| formula | space group | method | result |
|---|---|---|---|
| CaLi2InS4 | I-42m | BEEF-vdW | unit cell volume 352.0 Å³; number of formula units Z 2 |
| Sn$_4$SiGe$_3$ | #8 | r2SCAN+rVV10 | volume of the unit cell 448.0 Å³; number of formula units Z 2; volume per atom 28.00 Å³ |
| SnSbCl | P3m1 | rVV10 | cell volume V 94.57 Å³; number of formula units Z 1; volume per atom 31.52 Å³ |
| Heusler CuAuZn2 | Fm-3m | r2SCAN | volume of the unit cell 226.2 Å³; number of atoms in the cell 16 |
| Cu$_5$Ge | #189 | r2SCAN | unit cell volume (6 atoms) 72.06 Å³; volume per atom 12.01 Å³ |
| 2H-MoSe$_2$ | #194 | r2SCAN+rVV10 | unit cell volume 125.4 Å³; number of formula units Z 2 |
| Rb$_2$PuO$_2$F$_4$ | #12 | r2SCAN+U | conventional cell volume 320.8 Å³; number of formula units Z 2 |
| Fe$_4$As | #215 | PET-OMat-S (machine-learned potential) | unit-cell volume (Z = 1) 77.74 Å³; volume per atom 15.55 Å³ |
| Rb$_2$SrS$_2$ | #72 | r2SCAN | unit cell volume (20 atoms) 762.6 Å³ |
| V3B4 | Immm | MACE-MPA-0 (machine-learned potential) | cell volume 120.6 Å³; number of atoms in the cell 14 |
| Mn$_3$Fe$_2$B$_2$ | #38 | r2SCAN | unit-cell volume (14 atoms) 141.1 Å³ |
| CoFe$_4$In$_3$O$_{12}$ | #194 | r2SCAN+U | conventional cell volume 459.6 Å³; number of atoms in the cell 40 |
| half-Heusler LiMgBi | #216 | r2SCAN+rVV10 | unit cell volume (12 atoms) 305.8 Å³ |
| Hf$_4$CN$_3$ | #221 | LDA | unit cell volume (Z = 1) 90.67 Å³ |
| CaInSbTe | #156 | r2SCAN+rVV10 | cell volume V 135.7 Å³; number of atoms in the cell 4 |
| ScTlSeTe | #160 | PBE | unit cell volume (hexagonal axes) 351.2 Å³; number of formula units Z 3 |
| GaGeSb$_2$ | #166 | LAK | unit cell volume (hexagonal axes, 12 atoms) 306.8 Å³ |
| KSrNbPO$_6$ | #216 | PBEsol | cell volume V 429.4 Å³; number of atoms in the cell 40 |
| Sc$_2$Si$_3$ | #44 | r2SCAN | volume of the unit cell (Z = 2) 181.8 Å³ |
| NaZnSi$_3$ | #107 | r2SCAN | unit cell volume (10 atoms) 178.1 Å³; volume per atom 17.81 Å³ |
| Cs$_3$AuGe$_4$ | #59 | r2SCAN | unit cell volume 587.9 Å³; number of formula units Z 2 |
| KV15F48 | P-1 | r2SCAN+U | conventional cell volume (64 atoms) 817.3 Å³ |
| MgSiAs$_2$ | #33 | LDA | cell volume 369.5 Å³; number of formula units Z 4 |
| MgLa$_2$FeO$_6$ | #148 | PBEsol | unit cell volume (hexagonal axes, Z = 3) 338.5 Å³ |